Computed values

DFT (r2SCAN) predicts that CaSc2Ga6 (P6/mmm) has an asymmetry parameter of the electric field gradient at Ga of 0.41, a magnitude of C_Q(Ga) of 19.5 MHz and a highest-frequency Ga NQR line of 10.0 MHz.
DFT (r2SCAN) gives Tm4Ir7Ge6 (Im-3m) an asymmetry parameter of the electric field gradient at Ge of 0.00.
DFT (r2SCAN) predicts that Ca2La5Y (I4/mmm) has an asymmetry parameter of the electric field gradient at Ca of 0.00 and an asymmetry parameter of the electric field gradient at Y of 0.00.
DFT (r2SCAN) predicts that Y2Ni3IrGe4 (P-4m2) has an asymmetry parameter of the electric field gradient at Y of 1.
r2SCAN+rVV10 gives Ba2S (P4/nmm) an asymmetry parameter of the electric field gradient at S of 0.00.
DFT (r2SCAN) predicts that Sc5CoPt2In2 (P4/mbm) has an asymmetry parameter of the electric field gradient at Co of 0.00, a V_zz at the In nucleus of -4.61 ×10²¹ V/m² and an asymmetry parameter of the electric field gradient at In of 0.41.
DFT (r2SCAN) gives Cs2MgFe(CN)6 (Fm-3m) an asymmetry parameter of the electric field gradient at N of 0.00, a magnitude of C_Q(N) of 3.03 MHz and a highest-frequency N NQR line of 2.27 MHz.
DFT (r2SCAN) predicts that W2CoPt (I4/mmm) has an asymmetry parameter of the electric field gradient at W of 0.00.
DFT (r2SCAN) gives ZrMn3Rh4 (Im-3m) an asymmetry parameter of the electric field gradient at Rh of 0.00.
DFT (r2SCAN) predicts that Hf2FeCo2IrAl2 (P-4m2) has an asymmetry parameter of the electric field gradient at Hf of 0.78, a V_zz at the Fe nucleus of 0.91 ×10²¹ V/m² and an asymmetry parameter of the electric field gradient at Fe of 0.84.
DFT (r2SCAN) gives ordered Sr0.75Ca0.25 (Pmmm) an asymmetry parameter of the electric field gradient at Ca of 0.55.
DFT (r2SCAN) gives Sc6PtBi2 (P-62m) an asymmetry parameter of the electric field gradient at Bi of 0.00.
DFT (r2SCAN) predicts that BaSr4Ag (P21/m) has an asymmetry parameter of the electric field gradient at Ba of 0.81 and an asymmetry parameter of the electric field gradient at Ag of 0.61.
DFT (r2SCAN) gives MoPt3 (P4/mmm) an asymmetry parameter of the electric field gradient at Mo of 0.00.
DFT (r2SCAN) gives Li2ZnGe (P6_3/mmc) an asymmetry parameter of the electric field gradient at Ge of 0.00, a magnitude of C_Q(Ge) of 2.53 MHz and a highest-frequency Ge NQR line of 0.422 MHz.
DFT (r2SCAN) predicts that Ba4CaTa3O12 (Im-3m) has an asymmetry parameter of the electric field gradient at Ta of 0.00, a magnitude of C_Q(Ta) of 4403 MHz and a highest-frequency Ta NQR line of 943 MHz.
DFT (r2SCAN) gives Sc6IrBi2 (P-62m) an asymmetry parameter of the electric field gradient at Bi of 0.00.
DFT (r2SCAN) gives NbIr5Al4 (P4/mmm) an asymmetry parameter of the electric field gradient at Nb of 0.00.
DFT (r2SCAN) gives Ga3AlP4 (P-43m) an asymmetry parameter of the electric field gradient at P of 0.00.
DFT (r2SCAN) gives Ti4AuC2Bi (P-6m2) an asymmetry parameter of the electric field gradient at C of 0.00, a V_zz at the Bi nucleus of -61.6 ×10²¹ V/m², an asymmetry parameter of the electric field gradient at Bi of 0.00, a magnitude of C_Q(Bi) of 628 MHz and a highest-frequency Bi NQR line of 105 MHz.
DFT (r2SCAN) predicts that BaSr8Ca2 (C2/m) has an asymmetry parameter of the electric field gradient at Ba of 0.10 and an asymmetry parameter of the electric field gradient at Ca of 0.71.
DFT (r2SCAN) gives Hf3Ir2In3 (P-62m) an asymmetry parameter of the electric field gradient at Hf of 0.26, a V_zz at the In nucleus of -8.67 ×10²¹ V/m² and an asymmetry parameter of the electric field gradient at In of 0.24.
DFT (r2SCAN) gives Cu2GaBS4 (I-4) an asymmetry parameter of the electric field gradient at S of 0.91, a magnitude of C_Q(S) of 15.8 MHz and a highest-frequency S NQR line of 8.91 MHz.
DFT (r2SCAN) predicts that CaMn4P12 (Im-3) has an asymmetry parameter of the electric field gradient at P of 0.70.